Calculated properties

crystal & symmetry & functional & remark & ratio of bulk to shear moduli (K/G) & longitudinal elastic wave velocity (v$_l$) [km s⁻¹] & shear sound velocity [km s⁻¹] & average sound velocity [km s⁻¹] & θ$_D$ [K] & κ$_{min}$ [W/mK] \\
\hline
Zr-Ta-Mn compound ZrTa$_2$Mn$_3$ & #123 & DFT (r2SCAN) & metallic, and in good metals electrons carry most of the heat & 2.18 & 5.38 & 2.87 & 3.20 & 389 & 1.0 \\